Simulation summary

- FeCo6Al5 (space group #65): r²SCAN (remark: metallic, and in good metals electrons carry most of the heat) bulk over shear modulus 1.49, longitudinal sound speed 7.19 km/s, transverse sound speed 4.28 km/s, mean sound speed 4.74 km/s, Debye temperature 627 K, minimum lattice thermal conductivity 1.7 W/(m K)
- amorphous Sn79Zr21 oxide: r²SCAN (remark: a learned potential made the glass) static dielectric constant 15.4
- ScPd (space group Cmcm): r²SCAN absorption of a small sphere in water (400 to 700 nm) 22 μm²/μm³, absorption of a small sphere in water (700 to 1350 nm) 6.3 μm²/μm³
- SrMoO4 (001)/MoO3 (100) stack: r2SCAN+rVV10 work of separation 0.510 J/m², shortest distance across 2.76 Å, interface dipole 0.417 eV